churchite-(Y) (YPO4·2H2O), free carriers (electrons) by HSE06 + SOC => maximum PF/τ at 300 K 3.0 ×10¹⁰ W/(m K² s), maximum PF/τ at 600 K 7.2 ×10¹⁰ W/(m K² s), maximum PF/τ at 900 K 11 ×10¹⁰ W/(m K² s)
Al1 Ba1 Ga1 (No. 5) by r2SCAN meta-GGA => mean atomic volume 29.4 Å^3/atom
Sn6Te5Se (C2/m) by r2SCAN+rVV10 => N_5s(E_F) of Sn in states/(eV·Sn atom) 0.00, N_5p(E_F) of Sn in states/(eV·Sn atom) 0.008, N_5s(E_F) of Te in states/(eV·Te atom) 0.002, N_5p(E_F) of Te in states/(eV·Te atom) 0.001, N_4p(E_F) of Se in states/(eV·Se atom) 0.001
Ga1 Li6 N4 Sc1 (No. 199), (110)-oriented surface by r2SCAN meta-GGA => surface energy γ 1.38 J/m^2
In1 Sn1 (No. 65) by r2SCAN meta-GGA => occupation n_5p per Sn atom 2.3, occupied Sn 5p band centre relative to E_F -3.09 eV
C-type yttrium oxide, substitutional Na on the Y site (NaY), Wyckoff position 8a (0, 0, 0) by r2SCAN with HSE06 band edges (remark: further charges may be stable) => free-to-bound emission linewidth at 300 K (electron capture in charge state -1) 0.64 eV
Ni3Au2AgIn2 (Amm2) by DFT (PBEsol) => mean atomic volume 15.2 Å^3/atom
Mo0.5W0.5Te2/MoTeSe van der Waals heterostructure by r2SCAN+rVV10 with HSE06 band edges (remark: this method failed a lab check: barrier for holes) => band offset VBM(MoTeSe) − VBM(Mo0.5W0.5Te2) -0.775 eV